Calculated properties

When a neutral sodium vacancy in Na<sub>3</sub>VO<sub>3</sub>S (space group R3c) (Na-rich limit) is calculated with DFT (r2SCAN), the formation energy is 4.39 eV.
We ran r²SCAN+D3(BJ) on neutral interstitial copper in Cu<sub>2</sub>Te (space group C2/m) (Cu-rich case, periodic cell with 24 atoms) and found that its formation energy is 0.60 eV.